First-principles data

[r2SCAN+rVV10 with HSE06 band edges] 2H-MoS2 in P63/mmc, H on S's site: (+1/0) defect level above the top of the valence band = 0.28 eV, (+1/0) defect level below the bottom of the conduction band = 1.19 eV, (0/-1) defect level above the top of the valence band = 0.84 eV, (0/-1) defect level below the bottom of the conduction band = 0.64 eV
[mBEEF] Ni2In3 in #164: N(E) within ~0.2 eV of EF = 0.313 states/eV per atom
[r2SCAN+rVV10] SbS2 in C2/m: elastic stiffness C11 = 68.7 GPa, elastic stiffness C12 = 29.9 GPa, elastic stiffness C13 = 12.7 GPa, elastic stiffness C22 = 80.0 GPa, elastic stiffness C23 = 15.8 GPa, elastic stiffness C33 = 54.1 GPa
[r2SCAN+rVV10] 4Hc-TaSe2: vibrational free energy F_vib at T = 50 K = 30 meV atom⁻¹, vibrational free energy F_vib at T = 100 K = 26 meV atom⁻¹, vibrational free energy F_vib at T = 200 K = 7 meV atom⁻¹, vibrational free energy F_vib at T = 298 K = -24 meV atom⁻¹, vibrational free energy F_vib at T = 600 K = -160 meV atom⁻¹, vibrational free energy F_vib at T = 1000 K = -399 meV atom⁻¹
[PBEsol] ScCo2Ga4 in #139, pressurized to 8 GPa: a-axis length = 6.092 Å, length of lattice vector c = 4.962 Å, calculated density = 7.967 g/cm^3, ⟨dNN⟩ = 2.476 Å, Co-site bond length averaged over the 10 nearest neighbours = 2.513 Å
[r2SCAN+rVV10] BaAg2SiTe3Se in #8: convex hull distance ΔE_hull = 38 meV atom⁻¹, crystal binding energy relative to isolated atoms = 3.63 eV atom⁻¹, calculated density = 5.82 g/cm^3, E_form (SOC) = -0.671 eV atom⁻¹
[r2SCAN+rVV10] Fm-3m Pt(111) on I41/a NbO2(101) (remark: this method failed a lab check: work of separation): separation work = 2.11 J m-2
[DD-RSH-CAM] ordered Al0.75In0.25OCl in #42: calculated Eg = 7.6 eV